{"formula": "C8H4F3N", "sg": "P21/c", "case": "N vacancy, in equilibrium with the phases into which the crystal would decompose", "xc": "r2SCAN+rVV10 with HSE06 band edges", "defect formation energy E^f for a mid-gap Fermi level [eV]": 3.04}
{"formula": "LaInOSe2", "sg": "Aem2", "xc": "r²SCAN", "remark": "has imaginary modes", "maximum imaginary frequency in the phonon spectrum (given as negative) [1/cm]": -41, "upper limit of the phonon spectrum [1/cm]": 516, "ω_LO,max at Γ [1/cm]": 516}
{"formula": "amorphous Y2O3", "case": "Va_O, mean over sites", "xc": "HSE06", "remark": "this method missed its lab check; a learned potential made the glass; only 3 of 6 sites gave a value", "vertical transition level (+2 → +1) relative to the valence band maximum [eV]": 5.02, "E_c − E_vert(+2→+1) [eV]": 0.14, "vertical transition level (-2 → -1) relative to the valence band maximum [eV]": 3.99, "E_c − E_vert(-2→-1) [eV]": 1.17}
{"formula": "Au6Sn2Sb", "sg": "C2/m", "xc": "r²SCAN", "maximum ρλ over the transport axes [×10⁻¹⁶ Ω m²]": 18.3}
{"formula": "Ge(111) covered by Zr5Si3", "xc": "r²SCAN", "interfacial energy per unit area (γ_int) [J m⁻²]": 0.391}
{"formula": "HfSnS2Te2", "sg": "Cm", "case": "Va_Sn[0] (next to 4 S and 2 Te), 36-atom cell", "xc": "r²SCAN", "average outward breathing displacement of the defect's nearest neighbours [Å]": 0.144}
{"formula": "Al4(P2S6)3", "sg": "C2", "xc": "r2SCAN+rVV10", "√⟨u²⟩ per Cartesian component for Al at 298 K [Å]": 0.103, "√⟨u²⟩ per Cartesian component for P at 298 K [Å]": 0.092, "√⟨u²⟩ per Cartesian component for S at 298 K [Å]": 0.105}
{"formula": "langasite-type SNGS", "case": "at 600 K", "xc": "r²SCAN", "a-axis lattice thermal conductivity [W m⁻¹ K⁻¹]": 1.2, "lattice contribution to the b-axis thermal conductivity [W m⁻¹ K⁻¹]": 1.2, "c-axis lattice thermal conductivity [W m⁻¹ K⁻¹]": 1.5}
{"formula": "Ti12MnAl3", "sg": "P-6m2", "case": "j: 0.55, double counting: fixed, bands: pbesol, kelvin: 600", "xc": "PBEsol+DMFT at 600 K with J = 0.55 eV and a fixed double counting, paramagnetic", "paramagnetic DMFT band gap [eV]": 0.0, "mass enhancement m*/m from DFT+DMFT": 1.42, "DMFT-calculated electronic heat capacity coefficient per f.u. [mJ/(mol K²)]": 67.1, "largest long-lived local moment of the paramagnet along a single axis from dynamical mean-field theory [μ_B]": 1.43, "largest DMFT instantaneous local moment m_inst along the spin quantisation axis [μ_B]": 2.43}
{"formula": "Sn7C", "sg": "Pmm2", "case": "+1.5% uniaxial strain along [001]", "xc": "LDA", "lowest zone-center optical phonon frequency (negative if imaginary) [1/cm]": 39.13}
{"formula": "HfSi2As2S2", "sg": "P-3m1", "case": "temperature: 300", "xc": "HSE06+D3", "maximum directional lattice thermal conductivity κ_lat at T = 300 K (BTE with HSE06 force constants) [W m⁻¹ K⁻¹]": 37.66, "direction-averaged LTC in the isotopically pure limit at 300 K (phonon BTE at the HSE06 level) [W m⁻¹ K⁻¹]": 26.25, "proportion of heat-carrying phonon scattering due to 4-phonon interactions at 300 K (Peierls-Boltzmann equation, HSE06 hybrid functional) [%]": 9.4, "κ-weighted median phonon MFP (HSE06, BTE, 300 K) [nm]": 110.2, "300 K lattice thermal conductivity (LTC) along a from the Peierls–Boltzmann equation using HSE06 [W m⁻¹ K⁻¹]": 37.66, "lattice contribution to the thermal conductivity along b at 300 K (Boltzmann transport, HSE06 hybrid functional) [W m⁻¹ K⁻¹]": 37.66}
{"formula": "MgRuO4", "sg": "P2/c", "case": "at 300 K", "xc": "r²SCAN", "wavenumber below which vibrational modes carry 50% of the heat current [1/cm]": 88, "wavenumber below which vibrational modes carry 90% of the heat current [1/cm]": 255}
{"formula": "AgSn5", "sg": "Cmmm", "xc": "PET-OMat-S (machine-learned potential)", "ΔH_f [eV per atom]": 0.0}
{"formula": "Na3Mg2P5O16", "sg": "P2/c", "case": "at 600 K", "xc": "r²SCAN", "cubic force at classical thermal amplitudes (% of harmonic)": 19, "percentage share of four-phonon interactions in the scattering of heat-conducting phonons": 31, "percentage of κ_lat carried by phonon coherences": 65}
{"formula": "R-3 Pd20Te7(01-12) on Pnma La2TiO5(100)", "xc": "r2SCAN+rVV10", "remark": "this method failed a lab check: work of separation", "separation work [J m⁻²]": 1.16}
{"formula": "AgAuCr2Se4", "sg": "P-6m2", "xc": "r²SCAN", "remark": "without LO-TO splitting", "highest optical phonon frequency at Γ [1/cm]": 307}